KZnSbBr2Cl4 [C2]; PET-OMat-S (machine-learned potential); shear modulus (Hill average) 5.13 GPa; Young's modulus (Hill average) 13.79 GPa; Poisson's ratio (Hill average) 0.343; longitudinal speed of sound in a polycrystal 2.665 km/s; transverse speed of sound in a polycrystal 1.303 km/s; elastic Debye temperature 136.9 K
RbCsPb2As2 [C2/m, no. 12]; SevenNet-l3i5 (machine-learned potential); shear modulus (Hill average) 9.70 GPa; Young's modulus (Hill average) 25.27 GPa; elastic constant C11 38.01 GPa; elastic constant C12 15.94 GPa; elastic constant C13 12.93 GPa; elastic constant C33 33.12 GPa
BaInTe2F [P4/mmm, no. 123]; PET-MAD-S 1.6 (machine-learned potential); shear modulus (Hill average) 26.30 GPa; Young's modulus (Hill average) 66.74 GPa; elastic constant C11 97.31 GPa; elastic constant C12 27.74 GPa; elastic constant C13 19.24 GPa; elastic constant C33 105.6 GPa
Ta5W3 [Cmmm, no. 65]; PET-MAD-S 1.6 (machine-learned potential); shear modulus (Hill average) 49.48 GPa; Young's modulus (Hill average) 135.4 GPa; Poisson's ratio (Hill average) 0.368; longitudinal speed of sound in a polycrystal 3.666 km/s; transverse speed of sound in a polycrystal 1.674 km/s; elastic Debye temperature 218.0 K
LaZrBiO6 [P312, no. 149]; PBEsol; shear modulus (Hill average) 46.66 GPa; Young's modulus (Hill average) 124.2 GPa; elastic constant C11 217.4 GPa; elastic constant C12 118.2 GPa; elastic constant C13 89.28 GPa
Ba2SrPbTe4 [P2/m, no. 10], keeping the Ba2SrCaTe4 lattice; r2SCAN; shear modulus (Hill average) 20.26 GPa; Young's modulus (Hill average) 51.35 GPa; Poisson's ratio (Hill average) 0.267; longitudinal speed of sound in a polycrystal 3.351 km/s; transverse speed of sound in a polycrystal 1.888 km/s
Ni7PdSi4 [I-42m, no. 121]; PET-OMat-S (machine-learned potential); shear modulus (Hill average) 43.93 GPa; Young's modulus (Hill average) 120.8 GPa; elastic constant C11 198.9 GPa; elastic constant C12 137.1 GPa; elastic constant C13 144.0 GPa; elastic constant C33 194.8 GPa
BaSrSi [F-43m, no. 216]; LDA; shear modulus (Hill average) 12.04 GPa; Young's modulus (Hill average) 31.36 GPa; elastic constant C11 52.82 GPa; elastic constant C12 13.33 GPa; elastic constant C44 8.54 GPa; Poisson's ratio (Hill average) 0.303